DFT results

## PtPdSi4 [R-3m]
PET-OMat-S (machine-learned potential) results
elastic constant C11: 135.3 GPa
elastic constant C12: 146.1 GPa
elastic constant C13: 131.8 GPa
elastic constant C33: 145.7 GPa
elastic constant C44: 5.87 GPa

## Mg3ZnSn2O8 [P-3m1]
PET-OMat-S+D3(BJ) (machine-learned potential) results
remark: doubtful: the cell is unstable against strain in DFT
elastic constant C11: 155.5 GPa
elastic constant C12: 85.94 GPa
elastic constant C13: 54.39 GPa
elastic constant C33: 298.5 GPa
elastic constant C44: -31.92 GPa

## TiRhCuSn [F-43m]
GGA-PBEsol results
remark: doubtful: the cell is unstable against strain in DFT
elastic constant C11: 165.3 GPa
elastic constant C12: 175.3 GPa
elastic constant C44: 71.25 GPa

## rhombohedral Bi2Se3 [R-3m]
B3LYP results
remark: it relaxed far from the starting structure; from a calculation that gave no moduli
elastic constant C11: 48.8 GPa
elastic constant C12: 12.1 GPa
elastic constant C13: 0.3 GPa
elastic constant C33: 0.3 GPa
elastic constant C44: 0.1 GPa
elastic constant C66: 18.4 GPa